Simulation summary

With r2SCAN+rVV10, we obtain for CuInF₆ (space group C2/m) a number of 3d electrons per copper atom in filled states of 8.7, a Cu 3d-band center vs. VBM (occupied states) of -3.08 eV, a number of 5s electrons per indium atom in filled states of 0.4, an In 5s-band center vs. VBM (occupied states) of -4.47 eV, a number of 5p electrons per indium atom in filled states of 0.5 and an In 5p-band center vs. VBM (occupied states) of -2.82 eV.
With DFT-r2SCAN, we obtain for ZrCu₈In₃ (space group P3m1) a number of 4d electrons per zirconium atom in filled states of 3.2, an occupied Zr 4d band center relative to the Fermi level of -2.70 eV, a number of 3d electrons per copper atom in filled states of 9.7, an occupied Cu 3d band center relative to the Fermi level of -3.37 eV, a number of 5s electrons per indium atom in filled states of 1.2 and an occupied In 5s band center relative to the Fermi level of -6.25 eV.
With DFT-r2SCAN, we obtain for CaCuScSeS₂ (space group Cmcm) a number of 3d electrons per copper atom in filled states of 9.7, a Cu 3d-band center vs. VBM (occupied states) of -2.38 eV, a number of 3d electrons per scandium atom in filled states of 1.7, a number of 4p electrons per selenium atom in filled states of 5.0, a Se 4p-band center vs. VBM (occupied states) of -3.29 eV and a number of 3p electrons per sulfur atom in filled states of 5.0.
Calculations on Ba₃SrCa₂W₂O₁₂ (space group P1) with DFT-r2SCAN yield a number of 5p electrons per barium atom in filled states of 5.9, a Ba 5p-band center vs. VBM (occupied states) of -10.50 eV, a number of 5d electrons per tungsten atom in filled states of 3.1, a W 5d-band center vs. VBM (occupied states) of -3.78 eV, a number of 2p electrons per oxygen atom in filled states of 5.1 and an O 2p-band center vs. VBM (occupied states) of -1.74 eV.
With DFT-r2SCAN, we obtain for V4AlC2As (space group P-6m2) a number of 4s electrons per arsenic atom in filled states of 1.6, an occupied As 4s band center relative to the Fermi level of -12.26 eV, a number of 4p electrons per arsenic atom in filled states of 3.6 and an occupied As 4p band center relative to the Fermi level of -4.64 eV.
With DFT-r2SCAN, we obtain for Ho₂Mn₁₂P₇ (space group P6̄) a number of 5d electrons per holmium atom in filled states of 2.5, an occupied Ho 5d band center relative to the Fermi level of -3.42 eV, a number of 3d electrons per manganese atom in filled states of 5.8, an occupied Mn 3d band center relative to the Fermi level of -2.76 eV, a number of 3p electrons per phosphorus atom in filled states of 4.0 and an occupied P 3p band center relative to the Fermi level of -4.81 eV.
With DFT-r2SCAN, we obtain for La₃ZnSn₃ (space group C2/m) a number of 5d electrons per lanthanum atom in filled states of 2.2, an occupied La 5d band center relative to the Fermi level of -1.76 eV, a number of 4f electrons per lanthanum atom in filled states of 0.1, an occupied La 4f band center relative to the Fermi level of -1.42 eV, a number of 3d electrons per zinc atom in filled states of 9.9 and an occupied Zn 3d band center relative to the Fermi level of -7.57 eV.
Calculations on C₁₄H₁₄N₂O₅ (space group P1̄) with r2SCAN+rVV10 yield a number of 2p electrons per carbon atom in filled states of 2.6, a C 2p-band center vs. VBM (occupied states) of -5.53 eV, a number of 1s electrons per hydrogen atom in filled states of 0.6, a H 1s-band center vs. VBM (occupied states) of -6.56 eV, a number of 2p electrons per oxygen atom in filled states of 4.5 and an O 2p-band center vs. VBM (occupied states) of -4.49 eV.
With DFT-r2SCAN, we obtain for Chevrel-phase PuMo₆Se₈ (space group R3̄) a number of 6d electrons per plutonium atom in filled states of 1.9, a number of 5f electrons per plutonium atom in filled states of 5.4, an occupied Pu 5f band center relative to the Fermi level of -1.10 eV, a number of 4d electrons per molybdenum atom in filled states of 5.2, an occupied Mo 4d band center relative to the Fermi level of -2.46 eV and a number of 4p electrons per selenium atom in filled states of 4.4.
With r2SCAN+rVV10, we obtain for Rb₃TaTe₂Se₂ (space group Fmm2) a number of 4p electrons per rubidium atom in filled states of 6.0, a Rb 4p-band center vs. VBM (occupied states) of -10.68 eV, a number of 5d electrons per tantalum atom in filled states of 3.7, a number of 5s electrons per tellurium atom in filled states of 1.8, a Te 5s-band center vs. VBM (occupied states) of -9.64 eV and a number of 5p electrons per tellurium atom in filled states of 4.8.
Calculations on Cs3CaHg2Br9 (space group P-3m1) with r2SCAN+rVV10 yield a number of 5p electrons per cesium atom in filled states of 6.0, a Cs 5p-band center vs. VBM (occupied states) of -6.81 eV, a number of 5d electrons per mercury atom in filled states of 10, a Hg 5d-band center vs. VBM (occupied states) of -5.72 eV, a number of 4p electrons per bromine atom in filled states of 5.7 and a Br 4p-band center vs. VBM (occupied states) of -1.34 eV.
Calculations on TaIr₂Pd (space group P4/mmm) with DFT-r2SCAN yield a number of 5d electrons per tantalum atom in filled states of 3.8, an occupied Ta 5d band center relative to the Fermi level of -3.93 eV, a number of 5d electrons per iridium atom in filled states of 7.9, an occupied Ir 5d band center relative to the Fermi level of -3.49 eV, a number of 4d electrons per palladium atom in filled states of 9.1 and an occupied Pd 4d band center relative to the Fermi level of -4.25 eV.
Calculations on ZrPd₈Al₂ (space group Immm) with DFT-r2SCAN yield a number of 4d electrons per zirconium atom in filled states of 2.7, an occupied Zr 4d band center relative to the Fermi level of -3.14 eV, a number of 4d electrons per palladium atom in filled states of 9.3, an occupied Pd 4d band center relative to the Fermi level of -3.09 eV, a number of 3p electrons per aluminum atom in filled states of 2.0 and an occupied Al 3p band center relative to the Fermi level of -3.61 eV.
Calculations on LiPdIn₂ (space group Fm3̄m) with DFT-r2SCAN yield a number of 4d electrons per palladium atom in filled states of 9.3, an occupied Pd 4d band center relative to the Fermi level of -3.54 eV, a number of 5s electrons per indium atom in filled states of 1.1, an occupied In 5s band center relative to the Fermi level of -6.27 eV, a number of 5p electrons per indium atom in filled states of 2.3 and an occupied In 5p band center relative to the Fermi level of -3.37 eV.
With r2SCAN+U+rVV10, we obtain for CsNaCoBr₄ (space group P2₁/m) a number of 5p electrons per cesium atom in filled states of 6.0, a Cs 5p-band center vs. VBM (occupied states) of -6.81 eV, a number of 3d electrons per cobalt atom in filled states of 7.3, a Co 3d-band center vs. VBM (occupied states) of -3.02 eV, a number of 4p electrons per bromine atom in filled states of 5.6 and a Br 4p-band center vs. VBM (occupied states) of -1.34 eV.
With r2SCAN+rVV10, we obtain for KCuUTe₃ (space group Cmcm) a number of 3p electrons per potassium atom in filled states of 6.0, a K 3p-band center vs. VBM (occupied states) of -14.07 eV, a number of 3d electrons per copper atom in filled states of 9.8, a Cu 3d-band center vs. VBM (occupied states) of -2.18 eV, a number of 6d electrons per uranium atom in filled states of 2.5 and a number of 5f electrons per uranium atom in filled states of 3.0.